DFT results

According to r2SCAN, orthorhombic Ni2AlSi3 (C2221, no. 20) has a ratio of absorption cross-section to particle volume for a small sphere suspended in water at wavelengths of 400 to 700 nm of 9.5 μm²/μm³ and a ratio of absorption cross-section to particle volume for a small sphere suspended in water at wavelengths of 700 to 1350 nm of 6.1 μm²/μm³.

At the r2SCAN level, LaNiPdAl (P63mc) shows a principal component of the electric field gradient at the aluminum site of 3.36 ×10²¹ V/m², an electric field gradient asymmetry η at the aluminum nucleus of 0.00, an absolute value of the nuclear quadrupole coupling constant of aluminum of 11.9 MHz and a max. NQR freq. (Al) of 3.57 MHz.

At the r2SCAN+U level, tetragonal K4CoO4 (P42/nmc, no. 137) (evaluated at temperature T = 300 K) shows a frequency below which phonons contribute 50% of κ_L in 100 nm grains of 51 cm^-1 and a frequency below which phonons contribute 90% of κ_L in 100 nm grains of 151 cm^-1.

At the r2SCAN level, orthorhombic CaPd2Si (Pnma, no. 62) shows a shear modulus G of 41.5 GPa and a modulus of elasticity in tension of 111 GPa.

According to r2SCAN, tetragonal Y4CuAg3 (P4/mmm, no. 123) has a bulk modulus B_0 of 73 GPa.

According to r2SCAN+rVV10, TaMoS4 (Cmm2) has a Mo-projected spin moment magnitude from a calculation with spin-orbit coupling of 0.24 Bohr magnetons.

At the r2SCAN + SOC level, conduction electrons in monoclinic Y2ZnO4 (C2/m, no. 12) shows a Seebeck coefficient at 900 K and a carrier concentration of 1e+18 cm⁻³ of -567 μV/K, a Seebeck coefficient at 900 K and a carrier concentration of 1e+19 cm⁻³ of -370 μV/K, a Seebeck coefficient at 900 K and a carrier concentration of 1e+20 cm⁻³ of -183 μV/K and a Seebeck coefficient at 900 K and a carrier concentration of 1e+21 cm⁻³ of -44 μV/K.

At the r2SCAN+rVV10 level, tetragonal NpOCl4 (I4/m, no. 87) shows a Np-projected spin moment magnitude from a calculation with spin-orbit coupling of 1.04 Bohr magnetons.